Computed values

Within r²SCAN+rVV10, HgCdS2 (space group R3m) is found to have a cell volume V (hexagonal axes, 12 atoms) of 303.7 Å³ and a volume per atom of 25.31 Å³.